Simulation summary

r²SCAN+rVV10 gives K7PaP4 (Pmn2_1) a calculated E_g^dir (with SOC) of 1.29 eV.
r²SCAN+rVV10 predicts that Ba5Sb8S17 (C2/c) has a calculated E_g^dir (with SOC) of 1.90 eV.